Crystal  Space group  Case  Functional  Remark  Result
NaYMgWO₆  No. 4  -  DFT-r2SCAN  signs depend on the cell's orientation  electrons' part of the Pockels coefficient (r12) 0.21 pm/V; electrons' part of the Pockels coefficient (r41) -0.10 pm/V; electrons' part of the Pockels coefficient (r52) -0.10 pm/V; electrons' part of the Pockels coefficient (r32) -0.01 pm/V; electrons' part of the Pockels coefficient (r61) 0.20 pm/V; electrons' part of the Pockels coefficient (r22) -0.36 pm/V
BaAgTeSe₃  No. 11  -  r2SCAN+rVV10  -  volume 27.9 Å³/atom
Co₂Pd₃Pt  No. 12  -  DFT-r2SCAN  -  magnetic moment 0.92 μB/atom
MnTi2S6  C2/m  -  DFT-r2SCAN  -  density 3.10 g/cm³; energy above competing phases 22 meV/atom; cohesive energy 4.61 eV/atom
C₄H₁₄MoN₂S₄  No. 2  -  r2SCAN+rVV10  -  electrons per atom (filled shells, N 2p) 3.9; band centre from the valence band top (filled shells, N 2p) -8.15 eV; electrons per atom (filled shells, H 1s) 0.6; band centre from the valence band top (filled shells, H 1s) -6.43 eV; electrons per atom (filled shells, Mo 4d) 4.9; band centre from the valence band top (filled shells, Mo 4d) -2.71 eV
La₆MgTe₈  No. 225  -  DFT-HSE06  -  theoretical band gap with spin-orbit coupling 0.00 eV
ThFeC(101)  No. 131  -  DFT-r2SCAN  -  adsorption energy of H by r2SCAN -0.77 eV; adsorption energy of O by r2SCAN -2.90 eV; adsorption energy of H less that of O by r2SCAN 2.14 eV
La₃Sn  No. 139  -  DFT-r2SCAN  -  absorption of a small sphere in water (400 to 700 nm) 16 μm²/μm³; absorption of a small sphere in water (700 to 1350 nm) 4.6 μm²/μm³
Sn(PF₆)F  No. 1  -  r2SCAN+rVV10  -  elastic constant (C44) 21.2 GPa; elastic constant (C55) 14.5 GPa; elastic constant (C66) 12.7 GPa; elastic constant (C14) -0.9 GPa; elastic constant (C15) 6.0 GPa; elastic constant (C16) -3.1 GPa
SrCa₂S₃  No. 164  -  optB88-vdW  -  hole mass (harmonic mean over directions) 0.497 m_e
YScPd2  Fm-3m  neutral Sc vacancy, 32-atom cell  DFT-r2SCAN  -  density of states within about 0.4 eV of the Fermi level 0.587 states/eV per atom
CaLaIrZn  No. 38  -  DFT-r2SCAN  -  elastic constant (C44) 27.3 GPa; elastic constant (C55) 23.3 GPa; elastic constant (C66) 29.8 GPa
Ba5Ga5Sn  P-6m2  -  r2SCAN+SOC  -  density of states within about 0.4 eV of the Fermi level 0.361 states/eV per atom
Sr4O(SeO3)Se2  Pm  -  DFT-r2SCAN  has imaginary modes  most imaginary phonon frequency -20 cm-1; highest phonon frequency 772 cm-1; highest longitudinal phonon frequency at gamma 732 cm-1
CaZnOS  No. 186  O vacancy defect  r2SCAN with HSE06 band edges  further charges may be stable  emission width at 300 K (electron capture at charge +1) 0.51 eV
I4/m Ti5Se4(100) on Pnma SrV2O6(001)  -  -  r2SCAN+rVV10  -  shortest distance across 1.84 Å; interface dipole -0.921 eV
SrP₃  No. 12  -  PET-OMat-S (machine-learned potential)  -  lowest optical phonon at the zone centre (negative if imaginary) 74.56 cm⁻¹
elpasolite Cs₂KEuF₆  -  -  DFT-r2SCAN  -  nearest neighbours (Eu–F) 2.22 Å; nearest neighbours (K–F) 2.55 Å; nearest neighbours (Cs–F) 3.37 Å
SrMg(110)/thorium tetrachloride (101) junction  -  -  r2SCAN+rVV10  -  shortest distance across 2.98 Å; interface dipole -1.00 eV
NiIrO₄  No. 65  -  r2SCAN+U  -  absorption of a small sphere in water (400 to 700 nm) 18 μm²/μm³; absorption of a small sphere in water (700 to 1350 nm) 5.2 μm²/μm³
InGaTe  No. 11  -  r2SCAN+rVV10  -  bulk modulus 31 GPa
LiCdSb  No. 186  -  EV93  -  electron effective mass 0.05 m_e
SrCaSe2  R-3m  (10-17) surface, ending in half a plane of Sr over Se, from the bulk band edges  r2SCAN+rVV10  -  surface electron affinity 1.90 eV
AgCd₂AlTe₄  No. 121  -  r2SCAN+rVV10 and r2SCAN  -  largest shear thickness coupling k2 1.1 %; largest clamped film e31f 0.15 C/m²; largest harvesting figure 0.3 GPa